Simulation summary

Crystal & Space group & Functional & States at the Fermi level [per eV per atom] \\
\hline
Hf$_2$Cu$_3$Au & P4mm & r2SCAN meta-GGA & 0.32 \\
Y$_5$SbS$_5$ & C2/m & r²SCAN+rVV10 & 0.28 \\
Pd$_2$CuAu$_2$ & C2/m & r2SCAN meta-GGA & 0.32 \\
Mg2Pd3Ag & P-3m1 & r2SCAN meta-GGA & 0.29 \\
Y$_8$As$_3$PS$_4$ & R$\bar{3}$m & r2SCAN meta-GGA & 0.31 \\
NiGa$_2$Al$_6$ & Immm & r2SCAN meta-GGA & 0.24 \\
LaGaP & C2/m & r²SCAN+rVV10 & 0.26 \\
Pt3Sn4 & C2/m & r2SCAN meta-GGA & 0.30 \\